DFT results

crystal  symmetry  theory  shear elastic modulus [GPa]  modulus of elasticity [GPa]
MnPdAs  F-43m  r²SCAN  14  40